Calculated properties

r2SCAN predicts that Ta2Nb4C3 (P-3m1, trigonal) has a unit-cell volume of 127.3 Å³, a number of formula units Z of 1 and a volume per atom of 14.15 Å³.

r2SCAN gives CuMgMn4Ge2O12 (P1) a unit-cell volume (Z = 1) of 197.8 Å³.

r2SCAN+rVV10 gives K3Al12O4N10 (P-42m, tetragonal) a unit-cell volume of 445.1 Å³ and a number of formula units Z of 1.

HSE12+SOC predicts that Sc5PdGe4 (P4/mmm, tetragonal) has a unit-cell volume of 186.1 Å³ and a number of atoms in the cell of 10.

r2SCAN+U gives CaFeTeO6 (P312) a unit-cell volume (Z = 1) of 114.0 Å³.

r2SCAN+SOC predicts that K2AgAuS2 (Amm2, orthorhombic) has a unit-cell volume of 304.7 Å³, a number of formula units Z of 2 and a volume per atom of 25.39 Å³.

HSE06 predicts that Zr2OsCo (R-3m, rhombohedral) (remark: not the ground state) has a unit-cell volume (hexagonal axes, 12 atoms) of 207.3 Å³.

LDA gives GaAl2N3 (P-3m1, trigonal) a unit-cell volume of 50.79 Å³ and a number of formula units Z of 1.

r2SCAN predicts that LaZnGa2Al (I-4m2, tetragonal) has a unit-cell volume of 198.6 Å³, a number of atoms in the cell of 10 and a volume per atom of 19.86 Å³.

optB88-vdW predicts that InCu2Sb (P-6m2) has a unit-cell volume (4 atoms) of 80.02 Å³ and a volume per atom of 20.00 Å³.

r2SCAN+U predicts that LiNiSi2O6 (P21/c) has a unit-cell volume of 396.8 Å³ and a number of formula units Z of 4.

rev-vdW-DF2 predicts that cubic perovskite KNiF3 has a unit-cell volume (Z = 1) of 64.60 Å³ and a volume per atom of 12.92 Å³.

GFN1-xTB (tight binding) gives In7NP6 (R3m) a unit-cell volume (hexagonal axes, Z = 3) of 1064 Å³.

r2SCAN predicts that Y3AgCu2Se6 (P31m, trigonal) has a unit-cell volume (12 atoms) of 289.8 Å³ and a volume per atom of 24.15 Å³.

r2SCAN+D3(BJ)-ATM predicts that Hg3In3As2PSe3 (Cm) has a unit-cell volume of 674.6 Å³, a number of atoms in the cell of 24 and a volume per atom of 28.11 Å³.

r2SCAN predicts that BaNiZnBr6 (P312) has a unit-cell volume of 276.3 Å³ and a number of atoms in the cell of 9.

r2SCAN predicts that In2AlP3 (P3m1, trigonal) has a unit-cell volume (Z = 1) of 143.2 Å³.

PBE gives HAlSe2 (Pnma, orthorhombic) a unit-cell volume of 347.6 Å³, a number of atoms in the cell of 16 and a volume per atom of 21.73 Å³.

PBEsol gives ordered K0.5Li0.5Ta0.75Nb0.25O3 (R3, rhombohedral) a unit-cell volume (hexagonal axes) of 737.3 Å³ and a number of atoms in the cell of 60.

MACE-MPA-0+D3(BJ) (machine-learned potential) predicts that Li4H16Sb3PC4O12 (P1, triclinic) has a unit-cell volume of 468.6 Å³ and a number of formula units Z of 1.

PBEsol gives TiMo3W2PtAl (Pm, monoclinic) a unit-cell volume of 121.7 Å³, a number of atoms in the cell of 8 and a volume per atom of 15.21 Å³.

r2SCAN+U+rVV10 gives Rb2NaVBr6 (Fm-3m) a unit-cell volume of 1229 Å³ and a number of atoms in the cell of 40.

r2SCAN predicts that IrTe2 (P-3m1) has a unit-cell volume (Z = 1) of 75.21 Å³.

PET-OMAD-S (machine-learned potential) gives LaTeI (P4/nmm, tetragonal) a unit-cell volume (Z = 2) of 204.3 Å³ and a volume per atom of 34.06 Å³.